formula & symmetry & theory & result \\
\hline
C$_{10}$H$_{13}$NaO$_9$ & No. 2 & r²SCAN+rVV10 & shear modulus of elasticity 6.2 GPa; Young's modulus E 16.5 GPa; Poisson ratio 0.34; theoretical density 1.72 g cm⁻³; modulus of hydrostatic compression 14.2 GPa; universal anisotropy index A^U 13 \\
Hf2Zr2CuAu & P4/mmm & r2SCAN & shear modulus of elasticity 53 GPa; Young's modulus E 141 GPa \\